DFT results

With the study of a defect (r²SCAN+rVV10, against HSE06's band edges), we obtain for a H interstitial defect (H_i) in ordered InAs0.875P0.125 (F-43m) a defect formation energy at mid-gap under the most favorable growth conditions of 1.28 eV.
With the study of a defect (r²SCAN, against HSE06's band edges), we obtain for Cs on Cd's site in CdGaON (Pca21) a defect formation energy at mid-gap under the most favorable growth conditions of 3.47 eV.
Calculations on Co on In's site in AgInS2 (Pna21) with the study of a defect (r²SCAN, against HSE06's band edges) yield a defect formation energy at mid-gap under the most favorable growth conditions of 0.87 eV.
Calculations on interstitial H in InAlO3 (Pnma) with the study of a defect (r²SCAN, against HSE06's band edges) yield a defect formation energy at mid-gap under the most favorable growth conditions of -0.25 eV.
With the study of a defect (r²SCAN, against HSE06's band edges), we obtain for interstitial Cu in ZrO2 (P42/nmc) a defect formation energy at mid-gap under the most favorable growth conditions of 2.88 eV and an interstitial incorporation energy of copper from its elemental phase, with the Fermi level at the centre of the band gap of 2.88 eV.
With the study of a defect (r²SCAN, against HSE06's band edges), we obtain for interstitial H in TaON (C2/m) a defect formation energy at mid-gap under the most favorable growth conditions of 0.25 eV.
Calculations on substitutional K on the Ba site (K_Ba) in Ba3H5I (Cmcm) with the study of a defect (r²SCAN, against HSE06's band edges) yield a defect formation energy at mid-gap under the most favorable growth conditions of 1.65 eV.
With the study of a defect (r²SCAN+rVV10, against HSE06's band edges), we obtain for a Pd interstitial defect (Pd_i) in Ag2GeSe2S (Cmc2_1) a defect formation energy at mid-gap under the most favorable growth conditions of 0.87 eV and a formation energy of the interstitial with the Fermi level at midgap, referenced to the pure element of 0.22 eV.